Calculations on hexagonal CoCuIn in P6_3/mmc, no. 194 with MACE-MPA-0 (machine-learned potential) yield a conventional cell volume of 87.36 Å³, a number of atoms in the cell of 6 and a volume per atom of 14.56 Å³.
With r²SCAN, we obtain for orthorhombic CePtH5 in Imm2, no. 44 a conventional cell volume (14 atoms) of 143.9 Å³.
Calculations on chalcopyrite silver indium selenide in I-42d, no. 122 with PET-MAD-S 1.6 (machine-learned potential) yield a conventional cell volume (Z = 4) of 447.9 Å³.
Calculations on InBSb2 in P-4m2 with PBE+D3(BJ) yield a conventional cell volume of 103.6 Å³ and a number of formula units Z of 1.
With GGA-PBEsol, we obtain for tetragonal W2Rh4CuNi in P4/nmm, no. 129 a conventional cell volume (16 atoms) of 213.7 Å³.
With r2SCAN+rVV10, we obtain for K2S in Fm-3m a conventional cell volume of 398.4 Å³ and a number of atoms in the cell of 12.
With r2SCAN+rVV10, we obtain for triclinic Zn3(PO4)2 (zinc phosphate) in P-1, no. 2 a conventional cell volume (Z = 1) of 142.9 Å³.
With r²SCAN, we obtain for ScCrO4 in I41/a a conventional cell volume (24 atoms) of 248.4 Å³.
With rVV10, we obtain for tetragonal Ti3Te2 in I4/mmm, no. 139 a conventional cell volume of 225.1 Å³, a number of atoms in the cell of 10 and a volume per atom of 22.51 Å³.
Calculations on orthorhombic Al4B3Sb7 in Imm2, no. 44 with r²SCAN yield a conventional cell volume of 681.2 Å³, a number of atoms in the cell of 28 and a volume per atom of 24.33 Å³.
Calculations on hexagonal Zr4BiSbAs2 in P-6m2, no. 187 with r²SCAN yield a conventional cell volume (Z = 1) of 182.2 Å³.
With MACE-MPA-0 (machine-learned potential), we obtain for trigonal Pt3RhCo6 in P3m1, no. 156 a conventional cell volume of 130.9 Å³ and a number of formula units Z of 1.
With r²SCAN, we obtain for orthorhombic Mg2Pd5P in Pbam, no. 55 a conventional cell volume of 234.9 Å³ and a number of atoms in the cell of 16.
Calculations on tetragonal Sc2NbVIr4Sb4 in I-4, no. 82 with r²SCAN yield a conventional cell volume (Z = 2) of 478.1 Å³.
Calculations on Au3Cu in Pmm2 with MS-PBEl yield a conventional cell volume of 63.46 Å³ and a number of atoms in the cell of 4.
With r²SCAN, we obtain for rhombohedral CoAl3O6 in R32, no. 155 a conventional cell volume (hexagonal axes, Z = 6) of 510.6 Å³.
Calculations on monoclinic Hf2Ta2C3 in C2/m, no. 12 with r²SCAN yield a conventional cell volume of 184.5 Å³ and a number of atoms in the cell of 14.
Calculations on rhombohedral AgCu4NiSn2 in R3m, no. 160 with GGA-PBEsol yield a conventional cell volume (hexagonal axes) of 345.2 Å³, a number of formula units Z of 3 and a volume per atom of 14.38 Å³.
With EAM (force field), we obtain for hexagonal PdCo2 in P6_3/mmc, no. 194 a conventional cell volume (Z = 2) of 75.91 Å³.
With GGA-PBEsol, we obtain for monoclinic Ba2LaNbO6 in C2/m, no. 12 a conventional cell volume (20 atoms) of 316.9 Å³ and a volume per atom of 15.85 Å³.
Calculations on CsCl-type VRu with GGA-PBE yield a conventional cell volume (Z = 1) of 27.15 Å³.
With r²SCAN, we obtain for hexagonal LuIr2Al3 in P6/mmm, no. 191 a conventional cell volume (6 atoms) of 99.91 Å³.
Calculations on tetragonal AgGaSe2 (silver gallium selenide) in P4_2/m, no. 84 with GGA-PBEsol yield a conventional cell volume (Z = 2) of 237.4 Å³.
Calculations on rhombohedral Hf2GaAl3 in R-3m, no. 166 with HSE06 yield a conventional cell volume (hexagonal axes) of 306.4 Å³, a number of formula units Z of 3 and a volume per atom of 17.02 Å³.